Computed values

When copper(I) sulfide (Cu₂S) (Imm2) is calculated with r²SCAN, the C_abs/V of a small sphere in water (400–700 nm) is 4.1 μm²/μm³ and the C_abs/V of a small sphere in water (700–1350 nm) is 1.5 μm²/μm³. When the amorphous Ge₀.₉Si₀.₁O₁.₇₁N₀.₁₉/GaN heterojunction is calculated with r²SCAN with hybrid band edges (remark: a learned potential made the glass), the VBO (barrier for holes) is 1.929 eV. When ordered LuSe₀.₈S₀.₂ (I4/mmm) is calculated with r²SCAN, the DOS within ~0.2 eV of EF is 0.350 states/eV per atom. When Cu₂LaGeP (P4/nmm) is calculated with r²SCAN, the Vzz at the La nucleus is 4.30 ×10²¹ V/m², the La quadrupolar asymmetry parameter ηQ is 0.00, the absolute value of the nuclear quadrupole coupling constant of lanthanum is 21.4 MHz, the highest-frequency La NQR line is 4.59 MHz, the Vzz at the Ge nucleus is -14.3 ×10²¹ V/m² and the Ge quadrupolar asymmetry parameter ηQ is 0.00. We ran r²SCAN on CuNi₂Sc₂ (C2/c) and found that its absolute value of the nuclear quadrupole coupling constant of nickel is 20.8 MHz, its highest-frequency Ni NQR line is 11.0 MHz, its Vzz at the Cu nucleus is -4.19 ×10²¹ V/m², its Cu quadrupolar asymmetry parameter ηQ is 0.30, its absolute value of the nuclear quadrupole coupling constant of copper is 22.3 MHz and its highest-frequency Cu NQR line is 11.3 MHz. When AgScLa₂ (I4/mmm) is calculated with PBEsol, the heat of formation is -0.08 eV/atom. When ZnAuSc₂ (Fm3̄m) is calculated with r²SCAN, the density of states at the Fermi level is 0.61 per eV per atom. When Bi-site Sn in Mo₄BiCs₅O₁₆ (C2/c) (under the most favorable growth conditions for the defect) is calculated with r²SCAN with HSE06 band edges, the ΔEf(q = +1) with the Fermi energy at the VBM is -2.49 eV, the ΔEf(q = 0) with the Fermi energy at the VBM is 1.23 eV and the ΔEf(q = -1) with the Fermi energy at the VBM is 3.72 eV. We ran r²SCAN on BaCN2 (P3121) and found that its atomic volume is 16.6 Å^3/atom. We ran r²SCAN on Cu2HfTeSeS (C2/m) and found that its occupied Te 5p band center relative to the valence band maximum is -3.76 eV, its selenium 4p occupation number per atom is 4.6, its occupied Se 4p band center relative to the valence band maximum is -3.86 eV, its sulfur 3p occupation number per atom is 4.7 and its occupied S 3p band center relative to the valence band maximum is -4.13 eV. When Zn2Ge2As3P (C2) is calculated with r²SCAN, the theoretical energy gap is 0.91 eV. When CoRuMgSi (F4̄3m) is calculated with SCAN, the DOS within ~0.2 eV of EF is 0.335 states/eV per atom and the average band velocity magnitude at EF is 6.780 10⁵ m/s. When AlCdGeAs₃ (P2₁) is calculated with r²SCAN+rVV10, the theoretical minimum direct band gap is 0.93 eV. We ran r²SCAN on Rh₂RuCo (P4/mmm) and found that its Co 3d partial density of states at the Fermi level per eV per Co atom is 0.94, its Ru 4d partial density of states at the Fermi level per eV per Ru atom is 1.01 and its Rh 4d partial density of states at the Fermi level per eV per Rh atom is 0.66. We ran r²SCAN with HSE06 band edges on interstitial Y in YAlO3 (Pnma) and found that its (2+/+) level relative to the valence band maximum is 5.21 eV, its (2+/+) level's depth below the conduction band minimum is 2.15 eV, its (+/0) level relative to the valence band maximum is 6.41 eV and its donor ionization energy (+/0) is 0.95 eV. We ran r²SCAN+rVV10 on MnPt(101) on a tetragonal GeO₂(100) substrate and found that its minimum distance across the interface d_min is 1.87 Å and its interface dipole potential step ΔV is -2.01 eV.